{"compound": "K2NaYCl6", "space_group": "P21/c", "method": "r2SCAN+rVV10", "unit cell volume (Z = 2) [Å³]": 548.4}
{"compound": "Al1 Ga1 S2", "space_group": "#8", "method": "r2SCAN+D3(BJ)", "unit cell volume [Å³]": 526.1, "number of formula units Z": 6}
{"compound": "Bi1 Pd1", "space_group": "#225", "method": "MACE-MPA-0 (machine-learned potential)", "unit cell volume [Å³]": 187.2, "number of atoms in the cell": 8}
{"compound": "β-gallium(III) nitride", "method": "GGA-PBEsol", "unit cell volume (Z = 4) [Å³]": 91.03}
{"compound": "InAl3N4", "space_group": "P3m1", "method": "r²SCAN", "unit cell volume [Å³]": 92.98, "number of formula units Z": 1, "volume per atom [Å³]": 11.62}
{"compound": "Ca1 Fe1 Ge1", "space_group": "#129", "method": "r2SCAN+rVV10", "unit cell volume [Å³]": 118.9, "number of atoms in the cell": 6}
{"compound": "Ga4 Zn1", "space_group": "#68", "method": "GGA-PBEsol", "unit cell volume (Z = 4) [Å³]": 357.1}
{"compound": "Mg1 O6 Si2 Zn1", "space_group": "#146", "method": "MACE-MPA-0 (machine-learned potential)", "unit cell volume (hexagonal axes) [Å³]": 275.4, "number of atoms in the cell": 30}